First-principles data

Sb(0001) (R-3m) on top of Pd3Sn(111) (Pm-3m) | r2SCAN+rVV10 | interfacial work of separation: 1.30 J/m^2 | shortest nearest-neighbour distance across the interface: 2.56 Å | contact potential: -0.60 eV
NdMg2(111) (Fd-3m) on top of Mg(10-11) (P6_3/mmc), fit 3 | r2SCAN+rVV10 | interfacial work of separation: 1.63 J/m^2 | shortest nearest-neighbour distance across the interface: 2.93 Å | contact potential: -0.558 eV